DFT results

1. tetragonal BiGaCo2Nb2 [I-42d], free holes: r²SCAN + spin-orbit coupling (remark: The undoped crystal's own electrons and holes change the coefficient by 10 μV/K or more up to 10¹⁹ per cm³ at 900 K, and the second set's often at heavier doping and lower temperature too. Those values hang on the gap, and on giving electrons and holes the same relaxation time. HSE06 gives these bands a gap of 1.25 eV) S at carrier concentration 1e+18 cm⁻³ and T = 900 K 230 μV K⁻¹, S at carrier concentration 1e+19 cm⁻³ and T = 900 K 621 μV K⁻¹, S at carrier concentration 1e+20 cm⁻³ and T = 900 K 446 μV K⁻¹, S at carrier concentration 1e+21 cm⁻³ and T = 900 K 254 μV K⁻¹
2. orthorhombic Ca3Te2Se [Immm], conduction-band electrons: HSE06 + spin-orbit coupling S at carrier concentration 1e+18 cm⁻³ and T = 900 K -624 μV K⁻¹, S at carrier concentration 1e+19 cm⁻³ and T = 900 K -426 μV K⁻¹, S at carrier concentration 1e+20 cm⁻³ and T = 900 K -233 μV K⁻¹, S at carrier concentration 1e+21 cm⁻³ and T = 900 K -80 μV K⁻¹